DFT results

CsRb3Cr2F12 (space group P-4m2) by PBE+U -> unit cell volume 347.4 Å³, number of atoms in the cell 18
CuAu3Al (space group Cmcm) by r²SCAN -> unit cell volume 312.6 Å³, number of formula units Z 4
Y3PtGa5 (space group P-62m) by r²SCAN -> volume of the unit cell 177.6 Å³, number of atoms in the cell 9
Cu2TeSe (space group P4mm) by GGA-PBEsol -> unit-cell volume 78.76 Å³, number of formula units Z 1
ZrTi2 (space group P6/mmm) by GGA-PBEsol -> cell volume V (3 atoms) 55.74 Å³, volume per atom 18.58 Å³
HgMg3O4 (space group P-4m2) by r²SCAN -> conventional cell volume 105.0 Å³, number of atoms in the cell 8, volume per atom 13.13 Å³
AgZn2InSe4 (space group Fmm2) by PET-MAD-S 1.6 (machine-learned potential) -> unit cell volume 806.6 Å³, number of formula units Z 4, volume per atom 25.21 Å³
Fe14ZnGa (space group Cmmm) by r²SCAN -> unit cell volume (Z = 2) 381.8 Å³, volume per atom 11.93 Å³
Ca2IrZn6 (space group P-3m1) by HSE -> unit cell volume (9 atoms) 166.0 Å³
Ni2CuAgIn2 (space group Amm2) by MACE-MPA-0 (machine-learned potential) -> cell volume V 215.4 Å³, number of atoms in the cell 12, volume per atom 17.95 Å³
NaLiNb2O6 (space group R3) by SevenNet-0 (machine-learned potential) -> volume of the unit cell (hexagonal axes) 360.0 Å³, number of atoms in the cell 30
CsFeTiO4 (space group C2) by r2SCAN+U -> cell volume V (Z = 4) 536.5 Å³
CaTiIrAl (space group F-43m) by GGA-PBEsol -> unit cell volume (Z = 4) 263.4 Å³, volume per atom 16.47 Å³
MgHf3S6 (space group R-3) by r2SCAN+rVV10 -> volume of the conventional unit cell (hexagonal axes, 30 atoms) 615.3 Å³
Cs2U2O6BrCl (space group Pm) by MACE-MPA-0 (machine-learned potential) -> volume of the conventional unit cell (12 atoms) 298.3 Å³
LaPtPb2Si (space group I4mm) by r2SCAN+SOC -> conventional cell volume 246.1 Å³, number of formula units Z 2